When monoclinic RbY(NH2)4 in C2/c is calculated with r2SCAN, the electron effective mass is 0.49 m_e.
We ran PBEsol+SOC on neutral lithium on the lead site in CsCl-type LiPb (32-atom host supercell) and found that its density of states within about 0.4 eV of the Fermi level is 0.352 states/eV per atom.
When the random-alloy phase of AlN0.933As0.067 in P63mc is calculated with HSE06, the calculated band gap is 3.04 eV.
When cubic Fe15Pt in Pm-3m (double counting: fixed, kelvin: 600) is calculated with r2SCAN+DMFT at 600 K with a fixed double counting, paramagnetic, the paramagnet's gap by DMFT is 0.0 eV.
We ran r2SCAN+rVV10 on tetragonal BaBiTe2F in P4/nmm and found that its formation energy is -1.79 eV/atom.
When amorphous ZrO2-HfO2-La2O3 (molar ratio 58.8:28.2:13) is calculated with r2SCAN+rVV10 (remark: a learned potential made the glass), the Cahill-Pohl minimum thermal conductivity at 300 K is 0.93 W/(m K), the Cahill-Pohl minimum thermal conductivity at high temperature is 1.0 W/(m K), the longitudinal speed of sound is 5.19 km/s and the transverse speed of sound is 2.71 km/s.
When orthorhombic FeNi3 in Pmmn is calculated with r2SCAN, the field gradient Vzz (Fe) is -1.42 ×10²¹ V/m² and the field gradient's asymmetry (Fe) is 0.32.
We ran r2SCAN on the (11-20) wurtzite boron nitride surface (terminated by BN over BN, from the bulk band edges) and found that its surface electron affinity is 0.95 eV. In experiments on BN (cubic, F-43m), the surface electron affinity is -0.3 eV.
When rhombohedral AgTeSe in R3m is calculated with r2SCAN+rVV10, the volume is 27.3 Å³/atom.
When chalcopyrite silver aluminum selenide (-1% uniaxial deformation along [001]) is calculated with HSE06, the mean transverse strain is 0.391 %.
When cubic KMgBO3 in P213 is calculated with phonons at Γ and the response to a field (r2SCAN), the static permittivity, as AMSET was given it is 5.9 and the polar phonon's effective energy is 50 meV.
We ran HSE06 on the (010) surface of ScMoO4 in Pbcn (ending in 2 O over Mo, from the bulk band edges) and found that its surface electron affinity is 3.97 eV.